Computed values

Q: What does MACE-MPA-0 (machine-learned potential) give for K2CuSbI6 (space group Fm-3m)?
A: The unit cell volume is 1627 Å³ and the number of atoms in the cell is 40.

Q: What does r2SCAN+D4 give for hydrogen iodide (HI) (space group P-4)?
A: The unit cell volume is 239.8 Å³ and the number of formula units Z is 4.

Task: estimate the PET-OMat-S (machine-learned potential) result for MoW2 (space group P-3m1).
Answer: unit cell volume 48.13 Å³ and number of atoms in the cell 3

Task: estimate the SevenNet-0 (machine-learned potential) result for TaAgPd (space group Ama2).
Answer: unit cell volume (12 atoms) 201.4 Å³ and volume per atom 16.78 Å³

Task: estimate the PET-OMAD-S (machine-learned potential) result for Na3PAs2I2 (space group Fmm2).
Answer: unit cell volume (Z = 4) 1029 Å³

Task: estimate the PET-MAD-S 1.6 (machine-learned potential) result for TiNbCN (space group P-3m1).
Answer: unit cell volume 86.13 Å³, number of atoms in the cell 8 and volume per atom 10.77 Å³

Q: What does r²SCAN give for BaRu2O5 (space group R3m)?
A: The unit cell volume (hexagonal axes) is 1222 Å³ and the number of formula units Z is 12.

Task: estimate the SevenNet-0 (machine-learned potential) result for LiAgF2 (space group P63/mmc).
Answer: unit cell volume (Z = 2) 94.01 Å³

Q: What does PBE+U give for Eu2IrIn8 (space group P4/mmm)?
A: The unit cell volume (11 atoms) is 283.0 Å³ and the volume per atom is 25.73 Å³.

Q: What does r2SCAN+D3(BJ) give for Ga4Se3S (space group Cm)?
A: The unit cell volume (16 atoms) is 379.3 Å³.

Q: What does r2SCAN+rVV10 give for NbSeO4 (space group Pnma)?
A: The unit cell volume is 678.7 Å³ and the number of atoms in the cell is 48.

Q: What does SevenNet-l3i5 (machine-learned potential) give for Ag5Zn2Ga4 (space group C2/m)?
A: The unit cell volume (22 atoms) is 387.3 Å³.

Task: estimate the LDA result for Pb2Ge2Se3Te3 (space group Cm).
Answer: unit cell volume 526.2 Å³ and number of formula units Z 2

Q: What does r2SCAN+rVV10 give for Ti(NO3)4 (space group P21/c)?
A: The unit cell volume is 828.9 Å³, the number of formula units Z is 4 and the volume per atom is 12.19 Å³.

Q: What does PBEsol give for Cs3Sr2PbCl9 (space group P-3m1)?
A: The unit cell volume (Z = 1) is 531.9 Å³ and the volume per atom is 35.46 Å³.

Q: What does LAK give for SrRu2O6 (space group P-31m)?
A: The unit cell volume (9 atoms) is 125.1 Å³.

Q: What does PBEsol give for Ga3Al2Sb5 (space group Imm2)?
A: The unit cell volume (20 atoms) is 577.6 Å³ and the volume per atom is 28.88 Å³.

Q: What does PBEsol give for Sr2ScO3Cl (space group P4/nmm)?
A: The unit cell volume (14 atoms) is 229.6 Å³.

Task: estimate the PBE result for TeMoS6 (space group P4/mmm).
Answer: unit cell volume 239.4 Å³ and number of atoms in the cell 8

Task: estimate the SevenNet-0 (machine-learned potential) result for CuBiC2O6 (space group R-3).
Answer: unit cell volume (hexagonal axes, 30 atoms) 348.9 Å³

Q: What does r²SCAN give for MoZn9 (space group Cmmm)?
A: The unit cell volume (Z = 2) is 281.4 Å³.

Task: estimate the r²SCAN result for CaNiCl3 (space group Pm-3m).
Answer: unit cell volume 101.6 Å³ and number of atoms in the cell 5

Q: What does HSE06 give for HgZn3Te4 (space group Amm2)?
A: The unit cell volume is 488.0 Å³ and the number of atoms in the cell is 16.

Task: estimate the vdW-DF2 result for PdSe6Br2 (space group P-1).
Answer: unit cell volume (Z = 1) 276.5 Å³ and volume per atom 30.72 Å³